compound & symmetry & case & functional & result \\
\hline
La$_{3}$Pd$_{4}$Zn$_{2}$ & #12 & - & DFT-r2SCAN & real part of the relative permittivity at 633 nm -5.1; Im(ε) at 633 nm 13 \\
Ba$_{3}$AlN$_{3}$ & #176 & - & DFT-r2SCAN & atomic volume 23.2 Å³/atom \\
BaRhCuSb2 & P4/nmm & - & DFT-r2SCAN & real part of the relative permittivity at 633 nm -0.73; Im(ε) at 633 nm 7.8 \\
Ca$_{3}$Al$_{2}$As$_{4}$ & #15 & antisite Al on the As sublattice, 8f site at (0.11, 0.33, 0.48), most favorable growth conditions for the defect & r²SCAN with HSE06 band edges & energy of formation for net charge +2 with the electron chemical potential at the VBM 2.02 eV; energy of formation for net charge +1 with the electron chemical potential at the VBM 2.06 eV; energy of formation for net charge 0 with the electron chemical potential at the VBM 2.53 eV; energy of formation for net charge -1 with the electron chemical potential at the VBM 2.99 eV; energy of formation for net charge -2 with the electron chemical potential at the VBM 4.16 eV \\